crystal  symmetry  theory  result
rock-salt InN  Fm-3m  optB88-vdW  volume of the conventional unit cell (8 atoms) 106.5 Å³; volume per atom 13.31 Å³
Pb2WO5  C2/m  DFT (r2SCAN)  volume of the conventional unit cell 565.5 Å³; number of atoms in the cell 32
Nb3Al5  Pmmm  MACE-MPA-0 (machine-learned potential)  volume of the conventional unit cell (Z = 1) 131.2 Å³
KYbSiS4  P21  PBE0  volume of the conventional unit cell (Z = 2) 346.5 Å³